First-principles data

When a vanadium atom occupying a Li lattice site in InLiK2As2 in No. 64 is calculated with r2SCAN+rVV10 with HSE06 band edges, the (+/2+) level relative to the valence band maximum is 0.46 eV, the (+/2+) level's depth below the conduction band minimum is 0.95 eV, the (0/+) level relative to the valence band maximum is 1.27 eV and the (0/+) level's depth below the conduction band minimum is 0.14 eV.
We ran HISS on Y4Ru3Ni in I4/mmm and found that its mean density of states in a window of roughly ±0.2 eV centred on E_F is 0.434 states/eV per atom.
We ran r²SCAN on Al3Ga2Zn in No. 2 and found that its C44 is 16.7 GPa, its C55 is 17.8 GPa, its C66 is 16.2 GPa, its C14 is 2.8 GPa, its C15 is -1.5 GPa and its C16 is -2.6 GPa.
We ran r²SCAN on CuRhGe2 in No. 26 and found that its avg. Bader vol. (Rh) is 16.6 Å^3, its avg. Bader vol. (Cu) is 12.6 Å^3 and its avg. Bader vol. (Ge) is 15.3 Å^3.
When NaYMgWO6 in P21 is calculated with r²SCAN, the energy above hull (E_hull) is 0.0 meV/atom, the cohesive energy of the solid is 6.11 eV per atom, the mass density is 6.05 g/cm^3 and the heat of formation with spin-orbit effects included is -2.916 eV per atom.
We ran r²SCAN on Ga2Co3Mo in No. 123 and found that its imaginary part of the interband dielectric function at 0.5 eV is 59, its imaginary part of the interband dielectric function at 0.75 eV is 47, its imaginary part of the interband dielectric function at 1 eV is 35, its imaginary part of the interband dielectric function at 1.25 eV is 27, its imaginary part of the interband dielectric function at 1.5 eV is 30 and its imaginary part of the interband dielectric function at 2 eV is 19.
When Ca3Sr3GeO8 in No. 12 ((001)-plane biaxial strain: +3%) is calculated with SG4, the calculated energy gap is 1.97 eV.
When CuIr2La2 in No. 15 is calculated with r²SCAN, the real part of the dielectric function at 633 nm is 4.4 and the imaginary part of the dielectric function at 633 nm is 22.
We ran PET-OMat-S (machine-learned potential) on RhLaBa2 (100) in No. 129 (10.2 Å thick) and found that its surface energy γ is 0.43 J/m².
We ran PET-MAD-S 1.6 (machine-learned potential) on NbBiO4 in No. 88 (remark: doubtful: the cell is unstable against strain in DFT) and found that its single-crystal elastic constant C11 is 182.4 GPa, its single-crystal elastic constant C12 is 121.0 GPa, its single-crystal elastic constant C13 is 62.18 GPa, its single-crystal elastic constant C33 is 156.6 GPa and its single-crystal elastic constant C44 is 23.71 GPa.
We ran r2SCAN+U+rVV10 on Mo2TlO2Cl7 in No. 2 and found that its Néel temperature is 8.7 K, its magnetic ordering temperature in the mean-field approximation is 15 K, its paramagnetic Curie temperature θ_p is -3.0 K, its magnon bandwidth is 11 meV, its max. magnon speed is 3.8 km s⁻¹ and its minimum spin-wave velocity is 1.3 km s⁻¹.
We ran r²SCAN on ScRh2Si3 in I4/mmm and found that its electric field gradient V_zz at Sc is 1.19 ×10²¹ V/m², its EFG asymmetry parameter η at the Sc site is 0.00, its absolute value of eQV_zz/h at the scandium nucleus is 6.34 MHz and its highest NQR transition frequency for Sc is 1.36 MHz.
When Ru4BeSi2 in Pnma is calculated with r²SCAN, the mass density is 9.13 g/cm^3, the decomposition energy ΔE_d (compound minus competing phases) is 77 meV/atom, the cohesive energy of the solid is 5.92 eV per atom and the D(E_F) is 0.82 per eV per atom.
When FeInNAs in No. 160 is calculated with HSE12s, the total magnetic moment per atom is 1.01 μB/atom.
We ran HSE on a random alloy of Sc3.875Al0.125C3 in I-43d and found that its calculated band-gap energy (incl. SOC) is 1.08 eV, its calculated minimum vertical gap between the valence and conduction bands is 1.10 eV and its calculated bandgap bowing coefficient b is 9.26 eV.
We ran r²SCAN on cubic double perovskite NbYBa2O6 and found that its shortest Nb–O distance is 2.00 Å, its shortest Y–O distance is 2.23 Å and its shortest Ba–O distance is 2.99 Å.